Calculated properties

r2SCAN predicts that Hg5OS4 (space group I-4m2) has a total spin moment per formula unit of 0.00 μB. r2SCAN predicts that neptunium nitride (space group P63/mmc) (remark: another spin order may be lower) has a magnetic moment of 3.99 μB per formula unit. r2SCAN predicts that Li2Ca6YMg2Co4MnSi8O32 (space group P1) (remark: the magnetic order is undecided) has a magnetic moment of 8.00 μB/formula unit. r2SCAN predicts that Y3RhAl5 (space group P-62m) has a total spin moment of 0.00 μB/formula unit.